Calculated properties

We ran HSE06+D3 on BaSnS3 [Pnma, No. 62] and found that its ΔEf is -1.4 eV atom⁻¹.

We ran r²SCAN+rVV10 on a (001) slab of Pr2B4O8ICl [P1, No. 1] and found that its E_surf is 0.3 J/m^2.

We ran r²SCAN+rVV10 and r²SCAN on Ba2CaIn2P4 [C2/m] and found that its vibrational frequency with the highest IR intensity is 224 cm⁻¹, its absolute infrared intensity of the most intense band is 962 km/mol, its total IR intensity is 4844 km/mol and its maximum polar LO phonon wavenumber is 349 cm⁻¹.

We ran r2SCAN meta-GGA on Ba5Ir2O9 [P321, No. 150] and found that its vibrational free energy at 50 K is 49 meV/atom, its vibrational free energy at 100 K is 46 meV/atom, its vibrational free energy at 200 K is 31 meV/atom, its vibrational free energy at 298 K is 8 meV/atom, its vibrational free energy at 600 K is -104 meV/atom and its vibrational free energy at 1000 K is -310 meV/atom.

When HfSi2(021) [Cmcm] on RbSmS2(0001) [R-3m] is calculated with r²SCAN+rVV10, the shortest interatomic distance across the interface is 3.33 Å and the interfacial dipole is 2.84 eV.

When Ba2HFCl2 [P-4m2, No. 115] is calculated with optB88-vdW (remark: without LO-TO splitting), the ω_max(Γ) is 862 cm⁻¹.

We ran PET-OMat-S (machine-learned potential) on AgSiAs [R3m] and found that its lowest ω_opt(Γ) (< 0 if imaginary) is 88.25 cm⁻¹.

We ran SevenNet-0 (machine-learned potential) on Sr3TeS6 [C2/m, No. 12] (remark: without LO-TO splitting) and found that its ω_max(Γ) is 316 cm⁻¹.

We ran r2SCAN meta-GGA on a random alloy of Ca0.125Sr0.875SnO3 [Pnma] and found that its ΔEf is -2.5 eV atom⁻¹.

We ran r²SCAN+rVV10 shifted to the HSE06 gap on Cs2Te3 [Cmc21, No. 36] and found that its computed onset energy in excess of the band gap Eg is 0.10 eV, its direct-transition absorption onset at α = 10 × 10⁴ cm⁻¹ is 1.48 eV and its limiting efficiency of a 0.5-micrometre-thick solar cell based on the direct absorption spectrum is 29.3 %.

When LaNi2(111) [Fd-3m] on InSb(111)A [F-43m] is calculated with r²SCAN+rVV10, the shortest interatomic distance across the interface is 2.46 Å and the interfacial dipole is -1.24 eV.

When Pt2InGaSi2 [P21/m, No. 11] (2 + 2 superlattice) is calculated with DFT (PBEsol), the computed bandgap is 0.0 eV.